Calculated properties

| Compound | Space group | Case | Theory | Result |
|---|---|---|---|---|
| stannite Cu₂ZnGeSe₄ | I4̄2m | Mg-on-Cu substitution, defect formation energy minimized over growth conditions | r2SCAN with HSE06 band edges | defect formation energy at the valence band maximum (q = +1) 0.15 eV; defect formation energy at the valence band maximum (q = 0) 0.94 eV |
| CoGeTe | Pbca | O on Te's site, in the growth that favours it most | r2SCAN with HSE06 band edges | defect formation energy at the valence band maximum (q = +1) 3.04 eV; defect formation energy at the valence band maximum (q = 0) 3.10 eV; defect formation energy at the valence band maximum (q = -1) 3.49 eV; defect formation energy at the valence band maximum (q = -2) 5.01 eV |
| NaPO₃NH₃ | P6₃ | N on the O site, chemical potential limit: equilibrium with host decomposition phases | r2SCAN with HSE06 band edges | defect formation energy at the valence band maximum (q = 0) 2.96 eV; defect formation energy at the valence band maximum (q = -1) 5.25 eV |
| NaPr(SeO₄)₂ | P1̄ | Mg-on-Na substitution, chemical potential limit: equilibrium with host decomposition phases | r2SCAN with HSE06 band edges | defect formation energy at the valence band maximum (q = +1) -1.70 eV; defect formation energy at the valence band maximum (q = 0) 2.07 eV; defect formation energy at the valence band maximum (q = -1) 5.38 eV |